First-principles data

According to r2SCAN+rVV10, CEr₂I₂ [P3̄m1, trigonal] has a closest Er–C contact distance of 2.54 Å and a closest Er–I contact distance of 3.06 Å.
At the r2SCAN+rVV10 level, the In-Bi compound InBi₂ [P2₁/m, monoclinic] shows a closest In–Bi contact distance of 2.99 Å.
According to r2SCAN+rVV10, As₂La₆Sb₃Te [C2/m, monoclinic] has a closest La–As contact distance of 3.10 Å, a closest La–Sb contact distance of 3.16 Å and a closest La–Te contact distance of 3.24 Å.
At the r2SCAN level, the lanthanum ruthenium phosphide LaRu₄P₄ [P4/mmm, tetragonal] shows a distance between nearest phosphorus atoms of 2.24 Å, a closest Ru–P contact distance of 2.29 Å and a closest La–P contact distance of 3.28 Å.